Simulation summary

At the DFT (r2SCAN) level, Y$_3$Pd$_2$Ga$_7$ [Cmmm] shows a states at the Fermi level per eV per atom of its element (Y 4d) of 0.59, a states at the Fermi level per eV per atom of its element (Pd 4d) of 0.23, a states at the Fermi level per eV per atom of its element (Ga 4s) of 0.035 and a states at the Fermi level per eV per atom of its element (Ga 4p) of 0.31.
At the hybrid DFT (HSE06) level, RbCaCoCl$_5$ [C2/c] shows a calculated band gap of 4.77 eV.
At the r2SCAN+U level, AcWO$_4$ [C2/c] shows a mean Bader basin volume (Ac) of 21.0 Å³, a mean Bader basin volume (W) of 10.8 Å³ and a mean Bader basin volume (O) of 14.0 Å³.
According to hybrid DFT (HSE06), TiW$_2$NiSi$_4$ [Pm] has a formation energy of -0.20 eV/atom.
According to SCAN+rVV10, Cs$_2$WClBr$_5$ [I4mm] has a density of states within about 0.4 eV of the Fermi level of 0.853 states/eV per atom.
According to r2SCAN+rVV10 and HSE06, C$_{14}$H$_{14}$CoN$_2$O$_8$ [P-1] has an electronic permittivity of 3.23, an ionic permittivity of 1.47, a refractive index of 1.80, a birefringence of 0.606, a reflectance below the gap of 0.081 and an electronic polarisability of 34.6 Å³ per formula unit.
According to DFT-PBEsol, hcp lutetium (-1.5% uniaxial strain along [11-20]) (remark: without LO-TO splitting) has a highest zone-center phonon of 125 cm-1.
At the DFT (r2SCAN) level, Na$_4$Sr$_4$Ti$_3$GeRu$_4$O$_{24}$ [P-43m] shows a largest atomic moment of 1.41 μB, a magnetisation of 0.00 T and a lead of parallel spins over the best other order of -137 meV per magnetic atom.
At the DFT (r2SCAN) level, Th$_2$Ge$_2$AsTe [P4/nmm] shows a formation energy of -1.02 eV/atom.
According to DFT (r2SCAN), ScNiRuGa [F-43m] has a states at the Fermi level per eV per atom of its element (Sc 3d) of 0.17, a states at the Fermi level per eV per atom of its element (Ni 3d) of 0.26, a states at the Fermi level per eV per atom of its element (Ru 4d) of 0.23, a states at the Fermi level per eV per atom of its element (Ga 4s) of 0.004 and a states at the Fermi level per eV per atom of its element (Ga 4p) of 0.14.
At the r2SCAN with HSE06 band edges level, O$_{\mathrm{i}}$ in MoTeO$_6$ [R-3] (in equilibrium with the phases into which the crystal would decompose) shows a formation energy with Fermi level at valence band top (charge -2) of 8.49 eV.
At the HSE12s+SOC level, the (11-20) face of OsTlO$_3$ [R-3] (10.7 Å film) shows a calculated smallest direct gap of 0.217 eV.
According to DFT (r2SCAN), Sr$_2$MgIr$_3$As$_4$ [P-4m2] has a reflectance (450 nm) of 28 %, a reflectance (550 nm) of 38 %, a reflectance (633 nm) of 48 % and a reflectance (650 nm) of 50 %.
At the r2SCAN+U level, Nb$_3$W(PO$_4$)$_6$ [R3] shows a magnetisation of 0.072 T.
According to HSEsol, MgZn$_4$Be$_3$Te$_8$ [P-4] has a formation energy of -0.58 eV/atom.
At the DFT (r2SCAN) level, GdSi2 on 3C-SiC(001) shows an interface energy of 1.56 J/m².